Simulation summary

| formula | symmetry | theory | result |
|---|---|---|---|
| Ag₂InAlTe₄ | I-4, No. 82 | r²SCAN+rVV10 | avg. on-site spring constant k of Ag 51 N/m; avg. on-site spring constant k of In 115 N/m; avg. on-site spring constant k of Al 133 N/m; avg. on-site spring constant k of Te 115 N/m |
| Ca₃GaAs₃ | Pnma, No. 62 | r2SCAN meta-GGA | avg. on-site spring constant k of Ca 73 N/m; avg. on-site spring constant k of Ga 114 N/m; avg. on-site spring constant k of As 101 N/m |
| CaZrO₃ | Cmcm, No. 63 | r2SCAN meta-GGA | avg. on-site spring constant k of Ca 128 N/m; avg. on-site spring constant k of Zr 356 N/m; avg. on-site spring constant k of O 175 N/m |
| Sr₂MgMoO₆ double perovskite | P2₁/c, No. 14 | r2SCAN meta-GGA | avg. on-site spring constant k of Sr 99 N/m; avg. on-site spring constant k of Mg 181 N/m; avg. on-site spring constant k of Mo 586 N/m; avg. on-site spring constant k of O 199 N/m |
| K₂S₃ | Cmc2₁, No. 36 | r²SCAN+rVV10 | avg. on-site spring constant k of K 35 N/m; avg. on-site spring constant k of S 121 N/m |
| La₄MnOS₆ | P6₃mc, No. 186 | r2SCAN meta-GGA | avg. on-site spring constant k of La 130 N/m; avg. on-site spring constant k of Mn 67 N/m; avg. on-site spring constant k of O 120 N/m; avg. on-site spring constant k of S 89 N/m |
| GaCr₃VTe₈ | R3m, No. 160 | r²SCAN+rVV10 | avg. on-site spring constant k of Ga 119 N/m; avg. on-site spring constant k of Cr 125 N/m; avg. on-site spring constant k of V 96 N/m; avg. on-site spring constant k of Te 105 N/m |
| HfNBr | Pmmn, No. 59 | r²SCAN+rVV10 | avg. on-site spring constant k of Hf 320 N/m; avg. on-site spring constant k of N 281 N/m; avg. on-site spring constant k of Br 79 N/m |
| In₂Nb₆VCl₁₈ | R-3, No. 148 | r²SCAN+U | avg. on-site spring constant k of In 8 N/m; avg. on-site spring constant k of Nb 294 N/m; avg. on-site spring constant k of V 97 N/m; avg. on-site spring constant k of Cl 97 N/m |
| Ba2CuTeO6 | P-1 | r2SCAN meta-GGA | avg. on-site spring constant k of Ba 95 N/m; avg. on-site spring constant k of Cu 178 N/m; avg. on-site spring constant k of Te 701 N/m; avg. on-site spring constant k of O 178 N/m |
| BaCa2Ti2H14 | I4/mmm | r2SCAN meta-GGA | avg. on-site spring constant k of Ba 72 N/m; avg. on-site spring constant k of Ca 92 N/m; avg. on-site spring constant k of Ti 454 N/m; avg. on-site spring constant k of H 67 N/m |
| RbCrCl3 | C2/c | r²SCAN+U+rVV10 | avg. on-site spring constant k of Rb 21 N/m; avg. on-site spring constant k of Cr 134 N/m; avg. on-site spring constant k of Cl 67 N/m |